With PBEsol, we obtain for monoclinic CdHg₃Zn₂Se₆ (Cm, no. 8) a volume of the unit cell (24 atoms) of 635.4 Å³ and a volume per atom of 26.48 Å³. Calculations on zinc-blende niobium nitride with AM05 yield a volume of the conventional unit cell of 106.9 Å³, a number of atoms in the cell of 8 and a volume per atom of 13.36 Å³. With r2SCAN+rVV10, we obtain for monoclinic Zn₂SnSiN₄ (P2₁, no. 4) a cell volume of 186.7 Å³, a number of atoms in the cell of 16 and a volume per atom of 11.67 Å³. With r²SCAN, we obtain for Cr3Si-type trimolybdenum silicide a unit-cell volume of 116.9 Å³ and a number of atoms in the cell of 8. Calculations on rhombohedral NaLaIn₂Br₆ (R3, no. 146) with r2SCAN+rVV10 yield a unit cell volume (hexagonal axes) of 1058 Å³ and a number of atoms in the cell of 30. Calculations on monoclinic Ba₃SrMg₄F₁₆ (Cm, no. 8) with r²SCAN yield a conventional cell volume of 681.6 Å³ and a number of atoms in the cell of 48. With PBEsol, we obtain for zeta-V₄C₃ a conventional cell volume (hexagonal axes, 21 atoms) of 200.1 Å³. Calculations on γ-TiAl (P4/mmm) with vdW-DF-cx yield a unit cell volume of 31.68 Å³ and a number of atoms in the cell of 2.